| Compound | Space group | Case | Functional | Remark | Result | experiment |
|---|---|---|---|---|---|---|
| bismuth indium sulfide (BiIn$_3$S$_4$) | No. 9 | Er atom occupying an In lattice site, site 4a at 0.28 0.08 0.63, in the growth that favours it most | r2SCAN+rVV10 with HSE06 band edges | further charges may be stable | formation energy with Fermi level in mid gap 0.55 eV | - |
| Ir2MnAl | #123 | - | r2SCAN + spin-orbit coupling | - | magnetic anisotropy energy 0.73 meV per magnetic atom | - |
| SbNSe | #14 | +2% biaxial strain in the (001) plane | rev-vdW-DF2 | - | hole mass (harmonic mean over directions) 0.309 m_e; energy relative to the unstrained cell 0.440 meV/atom; mean in-plane stress, positive in tension 0.163 GPa | - |
| C15 ZrMo2 | - | - | LAK | - | computed band gap 0.0 eV | band gap = 0 eV (Laves, a metal, no gap) |
| Mg2CdZnO4 | I-42m | - | r2SCAN meta-GGA | - | shear modulus 37.6 GPa; Young's modulus 102 GPa; Poisson ratio 0.36; density 4.71 g/cm³; hydrostatic bulk modulus 125 GPa; universal anisotropy index 2.3 | - |
| InF3 | R-3c | Al on In's site, in the growth that favours it most | r2SCAN with HSE06 band edges | - | formation energy with Fermi level in mid gap 0.14 eV | - |
| amorphous Hf2Si2O5N2 | - | O vacancy, mean over sites, Fermi level at the valence band's top, against O2 molecules | r2SCAN meta-GGA | the same calculation in HSE06 failed its lab check in oxides; a learned potential made the glass | formation energy (charge +2) 1.77 eV; formation energy (charge +1) 4.14 eV; formation energy (charge 0) 5.57 eV; formation energy (charge -1) 8.67 eV; formation energy (charge -2) 11.90 eV | - |
| Cu6TiMoSe8 | #111 | - | r2SCAN meta-GGA | - | field gradient Vzz (Ti) 0.31 ×10²¹ V/m²; field gradient's asymmetry (Ti) 0.00; quadrupole coupling size (Ti) 1.83 MHz; highest NQR line (Ti) 0.393 MHz; field gradient Vzz (Mo) -2.90 ×10²¹ V/m²; field gradient's asymmetry (Mo) 0.00 | - |